{"compound": "Sc4CoCu2Ga", "space_group": "R-3m, rhombohedral", "system": "(10-10)-plane biaxial strain: -1.2%", "method": "PBEsol+DMFT", "electronic specific heat coefficient C_el/T [mJ/(mol K²)]": 10.456}
{"compound": "Ti3TaC4", "space_group": "Pm-3m, cubic", "method": "r²SCAN", "heat capacity C_v at 50 K [J/(mol K)]": 10.4, "heat capacity C_v at 100 K [J/(mol K)]": 41.6, "heat capacity C_v at 200 K [J/(mol K)]": 100.8, "heat capacity C_v at 298 K [J/(mol K)]": 139.2, "heat capacity C_v at 600 K [J/(mol K)]": 180.0, "heat capacity C_v at 1000 K [J/(mol K)]": 192.0}
{"compound": "La2Ir2Te", "space_group": "P63/mmc, hexagonal", "method": "r2SCAN+rVV10", "energy above hull (E_hull) [meV atom⁻¹]": 3, "cohesive energy of the solid [eV/atom]": 6.43, "electronic density of states at the Fermi level N(E_F) [per eV per atom]": 0.27, "unrenormalised electronic heat capacity coefficient [mJ/(mol K²)]": 3.25, "density ρ [g/cm³]": 9.59, "E_form (SOC) [eV/atom]": -1.186}
{"compound": "Rh2Pt3", "space_group": "I4/mmm", "method": "r²SCAN", "energy above hull (E_hull) [meV atom⁻¹]": 4, "cohesive energy of the solid [eV/atom]": 5.61, "electronic density of states at the Fermi level N(E_F) [per eV per atom]": 1.28, "unrenormalised electronic heat capacity coefficient [mJ/(mol K²)]": 15.10, "density ρ [g/cm³]": 17.84, "E_form (SOC) [eV/atom]": -0.026}
{"compound": "Zr2GaGe3", "space_group": "Amm2, orthorhombic", "method": "r²SCAN", "energy above hull (E_hull) [meV atom⁻¹]": 0.0, "cohesive energy of the solid [eV/atom]": 4.95, "electronic density of states at the Fermi level N(E_F) [per eV per atom]": 0.26, "unrenormalised electronic heat capacity coefficient [mJ/(mol K²)]": 3.66, "density ρ [g/cm³]": 7.18}
{"compound": "SrFe4As12", "space_group": "Im-3", "observed": "Sommerfeld coefficient = 58 mJ/(mol K²) (filled skutterudite)", "method": "r²SCAN", "energy above hull (E_hull) [meV atom⁻¹]": 7, "cohesive energy of the solid [eV/atom]": 3.49, "electronic density of states at the Fermi level N(E_F) [per eV per atom]": 0.10, "unrenormalised electronic heat capacity coefficient [mJ/(mol K²)]": 3.9, "density ρ [g/cm³]": 6.92}
{"compound": "NbCo2", "space_group": "P63/mmc, hexagonal", "system": "-0.5% uniaxial deformation along [0001]", "observed": "unstrained NbCo2 (MgCu2 type, Fd-3m): Sommerfeld coefficient = 18.9 mJ/(mol K²)", "method": "PBEsol+DMFT", "electronic specific heat coefficient C_el/T [mJ/(mol K²)]": 16.194}
{"compound": "LiRh2Si", "space_group": "Immm, orthorhombic", "method": "PBEsol+DMFT", "electronic specific heat coefficient C_el/T [mJ/(mol K²)]": 2.420}